Formula & Symmetry & Method & Result \\
\hline
LaPd2AlSn & P4/nmm & DFT-r2SCAN & states at the Fermi level per eV per atom of its element (La 5d) 0.89; states at the Fermi level per eV per atom of its element (La 4f) 0.083; states at the Fermi level per eV per atom of its element (Pd 4d) 0.22; states at the Fermi level per eV per atom of its element (Al 3p) 0.83; states at the Fermi level per eV per atom of its element (Sn 5s) 0.065; states at the Fermi level per eV per atom of its element (Sn 5p) 0.36 \\
Ba8CuN2 & #12 & r2SCAN+rVV10 & states at the Fermi level per eV per atom of its element (Ba 5d) 0.58; states at the Fermi level per eV per atom of its element (Cu 3d) 0.015; states at the Fermi level per eV per atom of its element (N 2p) 0.14 \\
ScZrSnC & #164 & DFT-r2SCAN & states at the Fermi level per eV per atom of its element (Sc 3d) 0.96; states at the Fermi level per eV per atom of its element (Zr 4d) 0.55; states at the Fermi level per eV per atom of its element (Sn 5s) 0.026; states at the Fermi level per eV per atom of its element (Sn 5p) 0.27; states at the Fermi level per eV per atom of its element (C 2p) 0.043 \\
YRh6As4 & #187 & DFT-r2SCAN & states at the Fermi level per eV per atom of its element (Y 4d) 0.39; states at the Fermi level per eV per atom of its element (Rh 4d) 0.61; states at the Fermi level per eV per atom of its element (As 4s) 0.024; states at the Fermi level per eV per atom of its element (As 4p) 0.25 \\
Ta2Nb5Au & #139 & DFT-r2SCAN & states at the Fermi level per eV per atom of its element (Ta 5d) 0.72; states at the Fermi level per eV per atom of its element (Nb 4d) 0.78; states at the Fermi level per eV per atom of its element (Au 5d) 0.18 \\
CrSbS2 & #166 & DFT-r2SCAN & states at the Fermi level per eV per atom of its element (Cr 3d) 0.044; states at the Fermi level per eV per atom of its element (Sb 5s) 0.042; states at the Fermi level per eV per atom of its element (Sb 5p) 0.43; states at the Fermi level per eV per atom of its element (S 3p) 0.027 \\
BaPdSi4 & C2/m & DFT-r2SCAN & states at the Fermi level per eV per atom of its element (Ba 5d) 0.12; states at the Fermi level per eV per atom of its element (Pd 4d) 0.11; states at the Fermi level per eV per atom of its element (Si 3p) 0.12 \\
Ti2TaPt & #40 & DFT-r2SCAN & states at the Fermi level per eV per atom of its element (Ti 3d) 0.78; states at the Fermi level per eV per atom of its element (Ta 5d) 0.67; states at the Fermi level per eV per atom of its element (Pt 5d) 0.22 \\
CaLa3Rh8 & #160 & DFT-r2SCAN & states at the Fermi level per eV per atom of its element (Ca 3d) 0.17; states at the Fermi level per eV per atom of its element (La 5d) 0.36; states at the Fermi level per eV per atom of its element (La 4f) 0.040; states at the Fermi level per eV per atom of its element (Rh 4d) 0.67 \\
NiAuIn2 & #44 & DFT-r2SCAN & states at the Fermi level per eV per atom of its element (Ni 3d) 0.57; states at the Fermi level per eV per atom of its element (Au 5d) 0.078; states at the Fermi level per eV per atom of its element (In 5s) 0.076; states at the Fermi level per eV per atom of its element (In 5p) 0.35 \\
Sc2TaPd9 & P4/mmm & DFT-r2SCAN & states at the Fermi level per eV per atom of its element (Sc 3d) 0.15; states at the Fermi level per eV per atom of its element (Ta 5d) 0.29; states at the Fermi level per eV per atom of its element (Pd 4d) 0.049 \\
RuRh2Ga4 & I4/mmm & DFT-r2SCAN & states at the Fermi level per eV per atom of its element (Ru 4d) 0.48; states at the Fermi level per eV per atom of its element (Rh 4d) 0.84; states at the Fermi level per eV per atom of its element (Ga 4s) 0.048; states at the Fermi level per eV per atom of its element (Ga 4p) 0.26 \\
YRuSn & P-62m & DFT-r2SCAN & states at the Fermi level per eV per atom of its element (Y 4d) 0.44; states at the Fermi level per eV per atom of its element (Ru 4d) 0.85; states at the Fermi level per eV per atom of its element (Sn 5s) 0.034; states at the Fermi level per eV per atom of its element (Sn 5p) 0.48 \\
BaSrAgZn & #216 & DFT-r2SCAN & states at the Fermi level per eV per atom of its element (Ba 5d) 1.09; states at the Fermi level per eV per atom of its element (Sr 4d) 1.05; states at the Fermi level per eV per atom of its element (Ag 4d) 0.047; states at the Fermi level per eV per atom of its element (Zn 3d) 0.006 \\
La2SbP & P4/mmm & r2SCAN+rVV10 & states at the Fermi level per eV per atom of its element (La 5d) 0.028; states at the Fermi level per eV per atom of its element (La 4f) 0.009; states at the Fermi level per eV per atom of its element (Sb 5s) 0.00; states at the Fermi level per eV per atom of its element (Sb 5p) 0.046; states at the Fermi level per eV per atom of its element (P 3p) 0.029 \\
Ba6PTe2I3 & C2/m & r2SCAN+rVV10 & states at the Fermi level per eV per atom of its element (Ba 5d) 0.69; states at the Fermi level per eV per atom of its element (P 3p) 0.042; states at the Fermi level per eV per atom of its element (Te 5s) 0.001; states at the Fermi level per eV per atom of its element (Te 5p) 0.035; states at the Fermi level per eV per atom of its element (I 5p) 0.031 \\
SrCoNb2N4 & #63 & DFT-r2SCAN & states at the Fermi level per eV per atom of its element (Sr 4d) 0.022; states at the Fermi level per eV per atom of its element (Co 3d) 0.26; states at the Fermi level per eV per atom of its element (Nb 4d) 0.17; states at the Fermi level per eV per atom of its element (N 2p) 0.053 \\
Sc2Ti3TaN6 & C2/m & DFT-r2SCAN & states at the Fermi level per eV per atom of its element (Sc 3d) 0.20; states at the Fermi level per eV per atom of its element (Ti 3d) 0.75; states at the Fermi level per eV per atom of its element (Ta 5d) 0.44; states at the Fermi level per eV per atom of its element (N 2p) 0.089 \\
Ba2Au3Sn5 & #15 & DFT-r2SCAN & states at the Fermi level per eV per atom of its element (Ba 5d) 0.23; states at the Fermi level per eV per atom of its element (Au 5d) 0.068; states at the Fermi level per eV per atom of its element (Sn 5s) 0.038; states at the Fermi level per eV per atom of its element (Sn 5p) 0.30 \\
Nb3S5 & #1 & DFT-r2SCAN & states at the Fermi level per eV per atom of its element (Nb 4d) 0.11; states at the Fermi level per eV per atom of its element (S 3p) 0.021 \\
Zr3Fe4Ge4 & Immm & DFT-r2SCAN & states at the Fermi level per eV per atom of its element (Zr 4d) 0.56; states at the Fermi level per eV per atom of its element (Fe 3d) 0.73; states at the Fermi level per eV per atom of its element (Ge 4s) 0.009; states at the Fermi level per eV per atom of its element (Ge 4p) 0.12 \\
TiNbRh2 & P4/mmm & DFT-r2SCAN & states at the Fermi level per eV per atom of its element (Ti 3d) 0.34; states at the Fermi level per eV per atom of its element (Nb 4d) 0.54; states at the Fermi level per eV per atom of its element (Rh 4d) 0.27 \\
Ba4AsP2 & #122 & r2SCAN+rVV10 & states at the Fermi level per eV per atom of its element (Ba 5d) 0.29; states at the Fermi level per eV per atom of its element (As 4s) 0.008; states at the Fermi level per eV per atom of its element (As 4p) 1.98; states at the Fermi level per eV per atom of its element (P 3p) 1.77 \\
Ru2ZrAl & #123 & DFT-r2SCAN & states at the Fermi level per eV per atom of its element (Ru 4d) 0.56; states at the Fermi level per eV per atom of its element (Zr 4d) 0.40; states at the Fermi level per eV per atom of its element (Al 3p) 0.25 \\
Sc2MnFeGe2 & #72 & DFT-r2SCAN & states at the Fermi level per eV per atom of its element (Sc 3d) 0.59; states at the Fermi level per eV per atom of its element (Mn 3d) 0.26; states at the Fermi level per eV per atom of its element (Fe 3d) 0.25; states at the Fermi level per eV per atom of its element (Ge 4s) 0.003; states at the Fermi level per eV per atom of its element (Ge 4p) 0.092 \\
Sr2InHfO6 & #14 & DFT-r2SCAN & states at the Fermi level per eV per atom of its element (Sr 4d) 0.049; states at the Fermi level per eV per atom of its element (In 5s) 0.004; states at the Fermi level per eV per atom of its element (In 5p) 0.012; states at the Fermi level per eV per atom of its element (Hf 5d) 0.028; states at the Fermi level per eV per atom of its element (O 2p) 1.02 \\
Y4Rh4Ga & C2/m & DFT-r2SCAN & states at the Fermi level per eV per atom of its element (Y 4d) 0.57; states at the Fermi level per eV per atom of its element (Rh 4d) 0.32; states at the Fermi level per eV per atom of its element (Ga 4s) 0.056; states at the Fermi level per eV per atom of its element (Ga 4p) 0.31 \\
BaPt2Cu & #160 & DFT-r2SCAN & states at the Fermi level per eV per atom of its element (Ba 5d) 0.27; states at the Fermi level per eV per atom of its element (Pt 5d) 0.96; states at the Fermi level per eV per atom of its element (Cu 3d) 0.11 \\
La3Au2Sn2 & #12 & DFT-r2SCAN & states at the Fermi level per eV per atom of its element (La 5d) 1.12; states at the Fermi level per eV per atom of its element (La 4f) 0.10; states at the Fermi level per eV per atom of its element (Au 5d) 0.079; states at the Fermi level per eV per atom of its element (Sn 5s) 0.036; states at the Fermi level per eV per atom of its element (Sn 5p) 0.44 \\
Fe2Rh9Zn & #123 & DFT-r2SCAN & states at the Fermi level per eV per atom of its element (Fe 3d) 0.45; states at the Fermi level per eV per atom of its element (Rh 4d) 0.92; states at the Fermi level per eV per atom of its element (Zn 3d) 0.028 \\
YPdAuSn & #216 & DFT-r2SCAN & states at the Fermi level per eV per atom of its element (Y 4d) 0.52; states at the Fermi level per eV per atom of its element (Pd 4d) 0.18; states at the Fermi level per eV per atom of its element (Au 5d) 0.085; states at the Fermi level per eV per atom of its element (Sn 5s) 0.037; states at the Fermi level per eV per atom of its element (Sn 5p) 0.34 \\
DyNiSn & #189 & DFT-r2SCAN & states at the Fermi level per eV per atom of its element (Dy 5d) 0.36; states at the Fermi level per eV per atom of its element (Ni 3d) 0.30; states at the Fermi level per eV per atom of its element (Sn 5s) 0.023; states at the Fermi level per eV per atom of its element (Sn 5p) 0.18 \\